First-principles data

Formula; System; Theory; Electron-phonon resistivity ρ_e-ph at T = 300 K [μΩ cm]; Electron λ_mfp (300 K, r2SCAN, any SOC correction applied) [nm]
shandite-type Ni3In2Se2; spin-orbit: if heavy; phonons alone in r2SCAN, at 300 K; 36.76; 5.7